Computed values

## In5NP3As [Imm2]
PET-OMAD-S (machine-learned potential) results
lowest optical phonon at the zone centre (negative if imaginary): 45.57 cm⁻¹
mean lattice thermal conductivity at 300 K: 15.03 W/(m K)
mean lattice thermal conductivity at 300 K with a single isotope of each element: 15.06 W/(m K)

## ScCuP2 [Fmm2]
r²SCAN results
mean Bader basin volume (Sc): 10.4 Å³
mean Bader basin volume (Cu): 11.3 Å³
mean Bader basin volume (P): 19.4 Å³

## Sc2SiTe [R-3m]
r²SCAN results
resistivity at 300 K: 22.0 μΩ cm

## Ti12PdZn3 [P4/mmm]
r²SCAN results
resistivity times mean free path along worst axis: 41.9 ×10⁻¹⁶ Ω m²
spin polarisation of current: 2 %

## B2 LuMg [Pm-3m]
r²SCAN results
bulk modulus: 48 GPa

## FrLiCdO2 [C2/m]
r²SCAN results
energy above hull: 0.0 meV/atom
density: 6.86 g/cm³
formation energy with spin-orbit coupling: -1.427 eV/atom

## Cu2CdGeSe2S2 [C2], (101) surface, ending in CuS over CdGeSe2
r²SCAN results
outer atoms move out from slab middle (Cu): -0.56 Å
outer atoms move out from slab middle (S): 0.04 Å

## HfAuZn [P6_3/mmc]
r²SCAN results
electrons per atom (filled shells, Hf 5d): 3.5
band centre from the Fermi level (filled shells, Hf 5d): -2.84 eV
electrons per atom (filled shells, Au 5d): 9.4
band centre from the Fermi level (filled shells, Au 5d): -5.86 eV
electrons per atom (filled shells, Zn 3d): 10
band centre from the Fermi level (filled shells, Zn 3d): -7.60 eV

## CaCu4P2 [Cmmm]
r²SCAN results
formation energy: -0.45 eV per atom

## PbTaNO2 [Imma]
r²SCAN results
formation energy: -1.81 eV per atom

## PbSnS2 [P21/c]
r2SCAN+rVV10 results
lattice constant a: 5.949 Å
lattice constant b: 11.47 Å
lattice constant c: 5.952 Å
density: 6.383 g/cm³
mean distance to the nearest neighbour: 2.639 Å
β of the conventional cell: 92.51 °
experiment: PbSnS2 (teallite, Pnma): density = 6.4 g/cm³

## Ca3Al3N5 [P-1], calculated at 600 K
r²SCAN results
median free path (heat carriers): 17 nm
median speed (heat carriers): 4.4 km/s
median lifetime (heat carriers): 3.3 ps

## monoclinic SiAs, selenium at the arsenic position, Wyckoff site 4i, x = 0.04, y = 0, z = 0.32
r2SCAN+rVV10 with HSE06 band edges results
zero phonon line (hole capture at charge -1): 0.77 eV
relaxation energy (hole capture at charge -1): 0.39 eV
mean phonon energy (hole capture at charge -1): 29 meV
classical barrier to nonradiative capture (hole capture at charge -1): 0.09 eV
emission peak if radiative (hole capture at charge -1): 0.38 eV
emission width at 300 K (hole capture at charge -1): 0.35 eV

## InGa2AlAs4 [I-4]
HSE results
volume: 24.2 Å³ per atom

## LaIn3 [Pm-3m]
r²SCAN results
interband ε2 (3 eV): 6.2
interband ε2 (5 eV): 8.4

## MgYCu4 [F-43m]
HSE12s results
lowest optical phonon at the zone centre (negative if imaginary): 112.3 cm⁻¹

## Mg7Ni2Cu2 [C2/m]
r²SCAN results
formation energy: -0.03 eV per atom

## Y6MgIn [P4/mmm]
r²SCAN results
mean Bader charge (Y): 0.56 e
mean Bader charge (Mg): -1.01 e
mean Bader charge (In): -2.33 e

## ZnSiAsP [Cc]
r²SCAN results
volume: 20.1 Å³ per atom

## β-PbO2 [P42/mnm], (100) surface, ending in O over Pb
r²SCAN results
tensile surface stress averaged over directions: 1.7 N/m

## BaDy2CuO5 [Pnma], calculated at 600 K
r²SCAN results
median free path (heat carriers): 25 nm
median speed (heat carriers): 2.6 km/s
median lifetime (heat carriers): 7.6 ps

## Sr2Sc2(B2O5)(BO3)2 [P-1]
r²SCAN results
electrons per atom (filled shells, Sc 3d): 1.1
band centre from the valence band top (filled shells, Sc 3d): -3.19 eV
electrons per atom (filled shells, B 2p): 1.1
band centre from the valence band top (filled shells, B 2p): -4.42 eV
electrons per atom (filled shells, O 2p): 5.0
band centre from the valence band top (filled shells, O 2p): -2.71 eV

## Sc2Te3 [P2_1/m]
r2SCAN+rVV10, harmonic results
lowest optical phonon at Γ (negative if imaginary) by r2SCAN: 57 cm⁻¹
highest phonon at Γ without the LO shift by r2SCAN: 259 cm⁻¹
lowest phonon among the waves that double the cell (negative if imaginary) by r2SCAN: 24 cm⁻¹
most imaginary phonon (negative, or 0 if there is none) by r2SCAN: 0 cm⁻¹
top of the phonon spectrum by r2SCAN: 264 cm⁻¹
mean phonon frequency by r2SCAN: 134 cm⁻¹

## Sc3Mg2Ag4 [P-3m1]
r²SCAN results
field gradient Vzz (Mg): -0.42 ×10²¹ V/m²
field gradient's asymmetry (Mg): 0.00
quadrupole coupling size (Mg): 2.03 MHz
highest NQR line (Mg): 0.610 MHz